First-principles data

Rh2Bi2SeS (P21); PET-OMat-S+D3(BJ) (machine-learned potential); unit cell volume 241.1 Å³; number of formula units Z 2
copper thiogallate (#9); PET-OMAD-S (machine-learned potential); unit cell volume 292.2 Å³; number of formula units Z 4
titanium(II) selenide (#62); SevenNet-0 (machine-learned potential); unit cell volume (Z = 4) 140.8 Å³
CsMg3CdAs3 (Pmm2); r2SCAN; unit cell volume 217.9 Å³; number of formula units Z 1
CsVCl6 (R-3m); r²SCAN+rVV10; unit cell volume (hexagonal axes, Z = 3) 657.4 Å³
half-Heusler SnPtTi; HSE06; unit cell volume (Z = 4) 234.6 Å³
pyrochlore thulium dititanate; r2SCAN; unit cell volume 998.8 Å³; number of formula units Z 8
Ta₃ZrSi₄ (#36); r2SCAN; unit cell volume 503.0 Å³; number of atoms in the cell 32; volume per atom 15.72 Å³
YK₂O₆Br (#225); SCAN+rVV10; unit cell volume 515.1 Å³; number of formula units Z 4
CaNiSbO₉P₂ (#62); r²SCAN+U; unit cell volume 690.5 Å³; number of formula units Z 4
Al₈NiNb₂ (#123); HSEsol; unit cell volume (11 atoms) 167.0 Å³; volume per atom 15.19 Å³
AlY₃Si₅ (#189); PBEsol; unit cell volume (9 atoms) 170.1 Å³